First-principles data

Crystal, Space group, System, Functional, "Minimum direct CB1–CB2 splitting near the conduction band bottom (HSE06, SOC neglected, up to 5 eV) [eV]"
BiTa2O6F, "Imma, #74", carriers: electrons, HSE06, 0.68